According to PET-MAD, harmonic, on a structure that the potential relaxed and DFT didn't, Ca3Ti3Cu4 (Pmmn, orthorhombic) has a first phononic band gap edge ratio from a machine-learned interatomic potential (upper/lower, 1 when there is no gap) of 1, a zero-point energy from a machine-learned potential of 27.9 meV/atom and a vibrational entropy at 298 K by a learned potential of 361 J/(mol K). At the PET-MAD, harmonic, on a structure that the potential relaxed and DFT didn't level, Zn3SnO5 (Pmn21, orthorhombic) shows a first phononic band gap edge ratio from a machine-learned interatomic potential (upper/lower, 1 when there is no gap) of 1.07, a zero-point energy from a machine-learned potential of 62.8 meV/atom and a vibrational entropy at 298 K by a learned potential of 185.4 J/(mol K). According to PET-MAD, harmonic, on a structure that the potential relaxed and DFT didn't, Sr2MgAlN3 (P-1) has a first phononic band gap edge ratio from a machine-learned interatomic potential (upper/lower, 1 when there is no gap) of 1.05, a zero-point energy from a machine-learned potential of 63.0 meV/atom and a vibrational entropy at 298 K by a learned potential of 144.9 J/(mol K). According to PET-MAD, harmonic, on a structure that the potential relaxed and DFT didn't, LaSc2Ge3 (P-1) has a first phononic band gap edge ratio from a machine-learned interatomic potential (upper/lower, 1 when there is no gap) of 1.03, a zero-point energy from a machine-learned potential of 27.3 meV/atom and a vibrational entropy at 298 K by a learned potential of 217.8 J/(mol K). According to PET-MAD, harmonic, on a structure that the potential relaxed and DFT didn't, Ga2WN4 (I-42d, tetragonal) has a first phononic band gap edge ratio from a machine-learned interatomic potential (upper/lower, 1 when there is no gap) of 1.04, a zero-point energy from a machine-learned potential of 79.0 meV/atom and a vibrational entropy at 298 K by a learned potential of 123.2 J/(mol K). According to PET-MAD, harmonic, on a structure that the potential relaxed and DFT didn't, Sr2Al2O5 (Cc, monoclinic) has a first phononic band gap edge ratio from a machine-learned interatomic potential (upper/lower, 1 when there is no gap) of 1.3, a zero-point energy from a machine-learned potential of 70.2 meV/atom and a vibrational entropy at 298 K by a learned potential of 182.7 J/(mol K). According to PET-MAD, harmonic, on a structure that the potential relaxed and DFT didn't, Ca3Ga3As4 (P2/m, monoclinic) has a first phononic band gap edge ratio from a machine-learned interatomic potential (upper/lower, 1 when there is no gap) of 1, a zero-point energy from a machine-learned potential of 29.1 meV/atom and a vibrational entropy at 298 K by a learned potential of 348 J/(mol K). When MgSiO3 (phase not stated) is measured, the standard entropy is 16.22 cal/(mol K) (298 K). According to a learned potential, harmonic, on a structure that the potential relaxed and DFT didn't, magnesium metasilicate (MgSiO3) (P-1, triclinic) (element: Mg) has a first phononic band gap edge ratio from a machine-learned interatomic potential (upper/lower, 1 when there is no gap) of 1.1, a zero-point energy from a machine-learned potential of 92.2 meV/atom, a vibrational entropy at 298 K by a learned potential of 69.0 J/(mol K), a magnesium phonon band centre from a machine-learned interatomic potential of 291 1/cm and a √⟨u²⟩ per Cartesian direction for Mg at T = 298 K (machine-learned force field) of 0.088 Å. At the a learned potential, harmonic, on a structure that the potential relaxed and DFT didn't level, NiIr7Si4 (Pm, monoclinic) shows a first phononic band gap edge ratio from a machine-learned interatomic potential (upper/lower, 1 when there is no gap) of 1.13, a zero-point energy from a machine-learned potential of 37.8 meV/atom and a vibrational entropy at 298 K by a learned potential of 365 J/(mol K). According to a learned potential, harmonic, on a structure that the potential relaxed and DFT didn't, CsPt9CuSiAs2 (Amm2, orthorhombic) has a first phononic band gap edge ratio from a machine-learned interatomic potential (upper/lower, 1 when there is no gap) of 1.03, a zero-point energy from a machine-learned potential of 26.5 meV/atom and a vibrational entropy at 298 K by a learned potential of 540 J/(mol K). According to PET-MAD, harmonic, on a structure that the potential relaxed and DFT didn't, MgAlPO (P2, monoclinic) has a first phononic band gap edge ratio from a machine-learned interatomic potential (upper/lower, 1 when there is no gap) of 1, a zero-point energy from a machine-learned potential of 64.7 meV/atom and a vibrational entropy at 298 K by a learned potential of 70.4 J/(mol K). At the PET-MAD, harmonic, on a structure that the potential relaxed and DFT didn't level, ordered InTe0.5S2.5 (P-1, triclinic) shows a first phononic band gap edge ratio from a machine-learned interatomic potential (upper/lower, 1 when there is no gap) of 1.02, a zero-point energy from a machine-learned potential of 33.8 meV/atom and a vibrational entropy at 298 K by a learned potential of 134.8 J/(mol K). At the PET-MAD, harmonic, on a structure that the potential relaxed and DFT didn't level, PdGa2Se4 (Pnnm, orthorhombic) shows a first phononic band gap edge ratio from a machine-learned interatomic potential (upper/lower, 1 when there is no gap) of 1.12, a zero-point energy from a machine-learned potential of 28.4 meV/atom and a vibrational entropy at 298 K by a learned potential of 258.3 J/(mol K). At the a learned potential, harmonic, on a structure that the potential relaxed and DFT didn't level, FeCd3In8Sn4As16 (I-4m2) shows a first phononic band gap edge ratio from a machine-learned interatomic potential (upper/lower, 1 when there is no gap) of 1.05, a zero-point energy from a machine-learned potential of 28.1 meV/atom and a vibrational entropy at 298 K by a learned potential of 1210 J/(mol K). At the PET-MAD, harmonic, on a structure that the potential relaxed and DFT didn't level, SrTa3Au (Pmma) shows a first phononic band gap edge ratio from a machine-learned interatomic potential (upper/lower, 1 when there is no gap) of 1, a zero-point energy from a machine-learned potential of 18.1 meV/atom and a vibrational entropy at 298 K by a learned potential of 229.0 J/(mol K). At the PET-MAD, harmonic, on a structure that the potential relaxed and DFT didn't level, NiSn2Te3 (P63/mmc, hexagonal) shows a first phononic band gap edge ratio from a machine-learned interatomic potential (upper/lower, 1 when there is no gap) of 1.09, a zero-point energy from a machine-learned potential of 21.4 meV/atom and a vibrational entropy at 298 K by a learned potential of 265.2 J/(mol K).